Q: What does G0W0+BSE give for BaAl2ZrO6 (R32, No. 155) (in the BaAl2TiO6 lattice)?
A: The binding energy of the lowest direct exciton is 0.528 eV, the energy of the lowest bright exciton is 4.310 eV and the refractive index at 589 nm with excitons is 2.111.